DFT results

Formula; Space group; Functional; Result
URh2Si2; I4/mmm; SevenNet-0 (machine-learned potential); "unit cell volume 162.7 Å³; number of atoms in the cell 10"
Cd3N2; P-3m1; DFT (PBEsol); "unit cell volume 74.17 Å³; number of atoms in the cell 5"
Zr7GeV16O56; R-3; PBE0; "unit cell volume (hexagonal axes) 4102 Å³; number of atoms in the cell 240"
Ca2BiTaO6; C2/m; MACE-MPA-0+D3(BJ) (machine-learned potential); "unit cell volume (Z = 2) 281.6 Å³; volume per atom 14.08 Å³"
Ti2MoAl3; P2/m; hybrid DFT (HSE06); "unit cell volume 93.21 Å³; number of formula units Z 1"
Rb2PtBr3Cl; Amm2; r2SCAN+rVV10; unit cell volume (Z = 2) 482.4 Å³
tetragonal LaOCl; P4/nmm; r2SCAN+rVV10; unit cell volume (6 atoms) 116.0 Å³
RuCo2Ag; P3m1; DFT (PBEsol); unit cell volume (4 atoms) 51.29 Å³
Ti4AgZn; P4/mmm; AM05; unit cell volume (6 atoms) 96.86 Å³
ZnPbSe2; P4/mmm; HISS; "unit cell volume 97.28 Å³; number of formula units Z 1; volume per atom 24.32 Å³"
YCu2Sn2; P4/nmm; HSE12s; "unit cell volume 205.5 Å³; number of atoms in the cell 10"
La2Ni3RuSi4; P-4m2; DFT (r2SCAN); unit cell volume (Z = 1) 163.7 Å³
In2Sc2Zr; I4/mmm; AM05; "unit cell volume (10 atoms) 227.4 Å³; volume per atom 22.74 Å³"
La3Te4; I-43d; DFT (r2SCAN); "unit cell volume 917.6 Å³; number of atoms in the cell 28"
NaAg3HfO4; P-43m; DFT (PBEsol); unit cell volume (9 atoms) 173.8 Å³
MnHPO3; P21/c; r2SCAN+U; "unit cell volume 568.3 Å³; number of formula units Z 8; volume per atom 11.84 Å³"
B2Al2NP3; P3m1; DFT (PBEsol); "unit cell volume (8 atoms) 106.5 Å³; volume per atom 13.31 Å³"
BaZnO2; Cmcm; PET-OMAD-S+D3(BJ) (machine-learned potential); unit cell volume (16 atoms) 237.5 Å³
InGaNAs; P3m1; PET-MAD-S 1.6 (machine-learned potential); "unit cell volume 75.95 Å³; number of formula units Z 1; volume per atom 18.99 Å³"
Zn3HgTe4; P-43m; RPBE; "unit cell volume 266.4 Å³; number of formula units Z 1; volume per atom 33.30 Å³"
TiZn2Ge; P4/mmm; DFT (PBEsol); "unit cell volume 57.83 Å³; number of formula units Z 1; volume per atom 14.46 Å³"
Zr3Ga; Pmmn; DFT (PBEsol); "unit cell volume 160.9 Å³; number of formula units Z 2"
cubic MgZrF6; -; DFT (PBEsol); "unit cell volume 510.0 Å³; number of formula units Z 4"
(ClF2)(BF4); P21/c; r2SCAN+rVV10; unit cell volume (32 atoms) 412.5 Å³